* CaFeInO4 in Cmcm: r2SCAN+U mean electron effective mass 0.50 electron masses
* O13Te5Tm2 in P-1: r2SCAN+rVV10 mean electron effective mass 1.30 electron masses
* Mg3N4PbSr in Cm: LAK mean electron effective mass 0.20 electron masses
* CsIn4I5 in I4/m: GGA-PBEsol mean electron effective mass 0.43 electron masses
* Na4P2Sr in R-3m: optB88-vdW mean electron effective mass 0.12 electron masses
* Cl5Cs3I2Sr2 in I4/mmm: r2SCAN+rVV10 mean electron effective mass 0.38 electron masses
* AgCdKSe2 in P2/c: r²SCAN mean electron effective mass 0.32 electron masses
* Na5P4SrTa in Cc: r²SCAN mean electron effective mass 0.87 electron masses
* Ba4Bi3NaO12 in Im-3m: r²SCAN mean electron effective mass 0.34 electron masses
* Cs2Na3H5 in C2/m: r²SCAN mean electron effective mass 0.58 electron masses
* Ga2O7Si2 in C2/m: GGA-PBEsol mean electron effective mass 0.37 electron masses
* O4Rb4Sn in P-1: r²SCAN mean electron effective mass 0.43 electron masses
* HfSiS4 in I41/amd: HSE03 mean electron effective mass 0.35 electron masses
* Hf4La8MgO20 in Pm: r²SCAN mean electron effective mass 4.20 electron masses
* PtS6Sn2 in P-3m1: r2SCAN+D3(BJ) mean electron effective mass 0.45 electron masses
* CrO6PaTi in P-31c: r2SCAN+U mean electron effective mass 3.00 electron masses
* CdKNaTe2 in I-4m2: WC mean electron effective mass 0.14 electron masses
* K3Se6Sr2U in C2/m: r2SCAN+rVV10 mean electron effective mass 6.40 electron masses
* O6ScTaZr in P-31c, on the lattice of ScTiTaO6: HLE17 (remark: doubtful) mean electron effective mass 1.63 electron masses
* H2KRb in R3m: AM05 mean electron effective mass 0.47 electron masses
* CsLu(SeO4)2 in P-3: r²SCAN mean electron effective mass 0.62 electron masses
* SrHF in Pnma: r²SCAN mean electron effective mass 1.10 electron masses
* MnS2Zn in P-4m2: r2SCAN+SOC mean electron effective mass 0.28 electron masses
* RbKAgP in P21/m: GGA-PBEsol mean electron effective mass 0.34 electron masses
* Mg4SSe4Zn in P1, -3% uniaxial strain along [001], other dimensions held: BLYP mean electron effective mass 0.20 electron masses
* Cl6InLiPa in P-31c: r2SCAN+rVV10 mean electron effective mass 35.00 electron masses
* Cl5Cs2FOs in I4mm: r2SCAN+rVV10 mean electron effective mass 36.00 electron masses
* Cs3Mn3V4O16 in P-1: r2SCAN+U mean electron effective mass 9.80 electron masses
* C2H8ClN5O in P-1: HSE06+D3(BJ) (remark: doubtful) mean electron effective mass 4.29 electron masses
* Cl6HTl2V in P2_1/c: r2SCAN+U+rVV10 mean electron effective mass 6.20 electron masses
* C14H10F2N2 in P2_1/c: r2SCAN+rVV10 mean electron effective mass 7.30 electron masses
* Ge3O8Sn in C2/m: mBJ mean electron effective mass 0.29 electron masses